Computed values

Calculations on Ge-III with DFT-r2SCAN yield an average on-site IFC (Ge) of 156 N/m.
With DFT-r2SCAN, we obtain for CuCrHfS$_4$ (#74) an average on-site IFC (Cu) of 72 N/m, an average on-site IFC (Cr) of 163 N/m, an average on-site IFC (Hf) of 172 N/m and an average on-site IFC (S) of 152 N/m.
With r2SCAN+U, we obtain for Sr6InCr(BO3)6 (R-3) an average on-site IFC (Sr) of 119 N/m, an average on-site IFC (In) of 263 N/m, an average on-site IFC (Cr) of 386 N/m, an average on-site IFC (B) of 615 N/m and an average on-site IFC (O) of 306 N/m.
Calculations on RuIn$_3$ (#136) with DFT-r2SCAN yield an average on-site IFC (Ru) of 216 N/m and an average on-site IFC (In) of 108 N/m.